First-principles data

## Ni$_{11}$Fe$_4$S$_{16}$ (P-3m1), transition: Curie
r2SCAN linear response, Monte Carlo results
Curie temperature from linear-response exchange parameters: 652 K

## CuCrF$_6$ (R-3), transition: Curie
PBE+U linear response, Monte Carlo results
Curie temperature from linear-response exchange parameters: 395 K

## CoMnS$_2$ (Pna2$_1$), transition: Curie
r2SCAN linear response, Monte Carlo results
Curie temperature from linear-response exchange parameters: 375 K

## Mn$_2$RuP$_2$ (P4$_2$/nmc), transition: Curie
PBE linear response, Monte Carlo results
Curie temperature from linear-response exchange parameters: 915 K